First-principles data

crystal & symmetry & theory & result \\
\hline
NpPaK$_2$S$_4$ & P2/m & r2SCAN+rVV10 & cell volume V (Z = 1) 210.6 Å³; volume per atom 26.32 Å³ \\
Bi$_2$HgAgAs$_2$ & Pm & optPBE-vdW & cell volume V (6 atoms) 164.7 Å³ \\